Computed values

Task: estimate the r2SCAN result for HfNbB4 [Immm].
Answer: permittivity at 633 nm (ε1) -6.7 and permittivity at 633 nm (ε2) 15

Task: estimate the r2SCAN+DMFT at 600 K with a fixed double counting result for Fe₇Ge [Im3̄m] (double counting: fixed, kelvin: 600).
Answer: magnetic ions' share of the states at the poorer edge of the gap by DMFT, taken as 0 if there is no gap or a wide band sets it 0.00 %

Q: What does PBEsol give for Ca₃Zn₃Cd [Imm2]?
A: The volume is 24 Å³/atom.

Task: estimate the r2SCAN shifted to the HSE06 gap result for Ca₂Pb [Pnma].
Answer: refractive index at 589 nm (along a) 3.76, refractive index at 589 nm (along b) 3.63 and refractive index at 589 nm (along c) 4.73

Task: estimate the r2SCAN result for TiTaGaC [P6̄m2].
Answer: states at the Fermi level per eV per atom of its element (Ti 3d) 0.62, states at the Fermi level per eV per atom of its element (Ta 5d) 0.36, states at the Fermi level per eV per atom of its element (Ga 4s) 0.008, states at the Fermi level per eV per atom of its element (Ga 4p) 0.12 and states at the Fermi level per eV per atom of its element (C 2p) 0.028

Task: estimate the r2SCAN result for Co2IrSi [F-43m].
Answer: electrons per atom (filled shells, Co 3d) 7.8, band centre from the Fermi level (filled shells, Co 3d) -2.44 eV, electrons per atom (filled shells, Ir 5d) 8.1, band centre from the Fermi level (filled shells, Ir 5d) -4.00 eV, electrons per atom (filled shells, Si 3p) 3.0 and band centre from the Fermi level (filled shells, Si 3p) -5.35 eV

Task: estimate the r2SCAN result for Rh₅Ge₂As [Pbam].
Answer: interband ε2 (0.5 eV) 67, interband ε2 (0.75 eV) 56, interband ε2 (1 eV) 34, interband ε2 (1.25 eV) 31, interband ε2 (1.5 eV) 28 and interband ε2 (2 eV) 21

Task: estimate the r2SCAN+rVV10 result for TlPb₂BiO₄ [Cmm2].
Answer: shear modulus 16 GPa and Young's modulus 41 GPa

Task: estimate the r2SCAN result for PdZn₂Al [P6₃/mmc].
Answer: quadrupole coupling size (Zn) 8.18 MHz, highest NQR line (Zn) 2.45 MHz, field gradient Vzz (Al) 5.20 ×10²¹ V/m², field gradient's asymmetry (Al) 0.00, quadrupole coupling size (Al) 18.4 MHz and highest NQR line (Al) 5.53 MHz

Task: estimate the DD-RSH-CAM result for sulfur replacing phosphorus in ordered Sr₀.₅Ca₀.₅P [P6̄2m] (site 4h at 1/3 2/3 0.31).
Answer: transition level above valence band (+1/0) 0.39 eV, transition level below conduction band (+1/0) 0.95 eV, transition level above valence band (0/-1) 0.49 eV and transition level below conduction band (0/-1) 0.85 eV

Q: What does SevenNet-l3i5 (machine-learned potential) give for TiNi₅ [Cmmm]?
A: The shear modulus (Hill average) is 65.40 GPa, the Young's modulus (Hill average) is 175.4 GPa, the Poisson's ratio (Hill average) is 0.341, the longitudinal speed of sound in a polycrystal is 5.714 km/s, the transverse speed of sound in a polycrystal is 2.808 km/s and the elastic Debye temperature is 417.2 K.

Task: estimate the r2SCAN result for a neutral vacancy on the strontium sublattice in ThCr2Si2-type SrPd₂Sb₂ [I4/mmm] (Sr-rich).
Answer: defect formation energy 3.6 eV

Q: What does r2SCAN give for NiPd₄Ag [P4/mmm]?
A: The states at the Fermi level is 0.61 per eV per atom.

Q: What does r2SCAN give for Sc6Au5Sn [Immm]?
A: The states at the Fermi level is 0.64 per eV per atom.

Task: estimate the r2SCAN result for La₂PtAuAl₆ [P4mm].
Answer: width of hyperbolic range 0.00 eV and mean interband ε2 from 800 to 2500 nm 36

Task: estimate the HSE06+D3(BJ) result for C₂HgN₂Se₂ [P2₁/c].
Answer: mean electron mass 1.00 m_e